First-principles data

MnPtCu2 (I-4m2) was studied in DFT (r2SCAN), where its formation energy equals -0.3 eV/atom.
YAgIn (P63/mmc) was studied in DFT (r2SCAN), where its formation energy equals -0.5 eV/atom.
Within DFT (r2SCAN), Ti5Ta2Rh (Fmm2) is found to have a formation energy of -0.1 eV/atom.
AgAuZn (P63/mmc) was studied in DFT (r2SCAN), where its formation energy equals -0.2 eV/atom.
La3Co2Zn2 (C2/m) was studied in DFT (r2SCAN), where its formation energy equals -0.2 eV/atom.
In12Ga11Ge2P23 (P3m1) was studied in r2SCANh, where its formation energy equals -0.4 eV/atom.
Al5PBi2Sb2 (R3m) was studied in MS-B86bl (remark: doubtful: it includes the strain energy of another functional's geometry), where its formation energy equals -0.1 eV/atom.
CsNdO2 (P63/mmc) was studied in DFT (r2SCAN), where its formation energy equals -2.8 eV/atom.
Within DFT-PBEsol, La5CSe4 (I4) is found to have a formation energy of -1.6 eV/atom.
Within RPA@r2SCAN, Sc3Sn (Pm-3m) is found to have a formation energy of -0.4 eV/atom.
Mg7Hg4Zn4GeS16 (I-4) was studied in r2SCANh, where its formation energy equals -1.0 eV/atom.
CdHgZn2Te4 (Pm) was studied in PBEsol+D3(BJ) (remark: doubtful: it includes the strain energy of another functional's geometry), where its formation energy equals -0.2 eV/atom.
FeCoAl2 (P4/mmm) was studied in r2SCAN-L, where its formation energy equals -0.5 eV/atom.
Within DFT (r2SCAN), Y3Ru4Si12 (Cmce) is found to have a formation energy of -0.7 eV/atom.
YCoHfN3 (C2/m) was studied in r2SCANh, where its formation energy equals -1.4 eV/atom.
Within BLYP, Sr2NiAl2Ga (P-6m2) is found to have a formation energy of -0.5 eV/atom.